First-principles data

GGA-PBEsol predicts that a neutral Ge vacancy (V<sub>Ge</sub>) (5-fold site) in Sr<sub>2</sub>Mg<sub>4</sub>SnGe<sub>3</sub> (strontium magnesium tin germanide) (P-4m2, No. 115) (30-atom cell) has a density of states within about 0.4 eV of the Fermi level of 0.276 states/eV per atom. HSE gives Sr<sub>2</sub>Rh<sub>4</sub>Ga<sub>3</sub>Sn intermetallic (P-4m2, No. 115) a density of states within about 0.4 eV of the Fermi level of 0.378 states/eV per atom. GGA-PBEsol predicts that a neutral native Ga interstitial (Ga<sub>i</sub>) in Ca<sub>2</sub>Zn<sub>7</sub>Ga intermetallic (P-4m2, No. 115) (30-atom cell) has a density of states within about 0.4 eV of the Fermi level of 0.401 states/eV per atom. rev-vdW-DF2 gives a neutral Se vacancy (V<sub>Se</sub>) (site 1 of 3) in ZrHf<sub>3</sub>Se<sub>3</sub>Te<sub>5</sub> (P3m1, No. 156) (48-atom cell) a density of states within about 0.4 eV of the Fermi level of 0.287 states/eV per atom. GGA-PBEsol gives PtNiPd<sub>4</sub>Ru<sub>2</sub>Ge<sub>4</sub> (I-42m, No. 121) a density of states within about 0.4 eV of the Fermi level of 0.762 states/eV per atom, a shear modulus (Hill average) of 33.67 GPa, a Young's modulus (Hill average) of 95.09 GPa, a highest zone-centre vibration of the computed cell of 302.8 cm⁻¹, a Poisson's ratio (Hill average) of 0.412 and a longitudinal speed of sound in a polycrystal of 4.530 km/s. HSE12s gives Ca<sub>3</sub>Ta<sub>3</sub>WN<sub>8</sub> (calcium tantalum tungsten nitride) (R-3m, No. 166) a density of states within about 0.4 eV of the Fermi level of 0.312 states/eV per atom. r²SCAN gives Ca4Zn2N2BiSb (P4/mmm) (P4/mmm order with 0% unlike pairs) a density of states within about 0.4 eV of the Fermi level of 0.106 states/eV per atom and an energy relative to the I4/mmm order of -1.730 meV/atom. HSE predicts that a neutral Au interstitial in Au2AgTe4 (C2/c) (28-atom cell) has a density of states within about 0.4 eV of the Fermi level of 0.309 states/eV per atom.